Task: estimate the AMSET without the carriers' screening of phonons (r²SCAN's bands fitted to HSE06's, with spin-orbit coupling) result for MgHgTe2 in No. 122 (temperature: 600, bands: hse06, carriers: holes, doping: 19).
Answer: Seebeck coefficient with 10¹⁹ holes per cm³ at 600 K by AMSET 400 μV/K, peak power factor with holes at 600 K by AMSET 8.3 μW/(cm K²), peak power factor with holes at 600 K by AMSET along the best axis 9.0 μW/(cm K²), ratio of the best axis's peak power factor with holes at 600 K by AMSET to the worst axis's at that doping 1.2 and peak figure of merit with holes at 600 K for an assumed lattice 0.37